DFT results

Task: estimate the r2SCAN+rVV10 with HSE06 band edges result for Al at the Sc position in scandium iodide (ScI₃) [#148].
Answer: emission width at 300 K (hole capture at charge -1) 0.24 eV

Q: What does r2SCAN+U give for FeIn₂O₆Sn [#1]?
A: The electron density of states mass is 0.24 m_e, the effective density of conduction states at 300 K is 2.9e+18 per cm³, the distance to the next conduction band of its spin is 2.97 eV, the hole density of states mass is 29 m_e, the effective density of valence states at 300 K is 3.9e+21 per cm³ and the distance to the next valence band of its spin is 1.12 eV.

Q: What does HSE06 + spin-orbit coupling give for the interface of In₀.₃₇₅Ga₀.₆₂₅P₀.₅Sb₀.₅ with ZnMgSe (Zn content 6.25%) on InP(110) (remark: this method failed a lab check: barrier for electrons)?
A: The electron barrier from the first layer into the second is 0.380 eV.

Q: What does r2SCAN with HSE06 band edges give for a Si antisite on the P site in BeP₂Si [#122]?
A: The unpaired electrons (charge 0) is 1 and the unpaired electrons (charge -1) is 0.00.

Q: What does r2SCAN give for V2CoAuNi8 [P-4m2] (remark: doubtful)?
A: The density of states within about 0.4 eV of the Fermi level is 0.942 states/eV per atom, the spin polarisation near the Fermi level is -37.29 % and the largest spin moment on one atom is 1.914 μB.

Q: What does HSE06 give for HfS₄V [#82] ((110)-layered antiferromagnetic order)?
A: The largest spin moment on one atom is 1.021 μB.

Task: estimate the r2SCAN+rVV10 result for tetragonal ZrO₂(001) covered by MgTe₂O₅(001).
Answer: work of separation 0.391 J/m², shortest distance across 2.20 Å and interface dipole -1.72 eV

Task: estimate the HSE06 result for Ga₂InPSb₂(010) [#8] (6.4-Å-thick slab).
Answer: surface energy 0.53 J/m2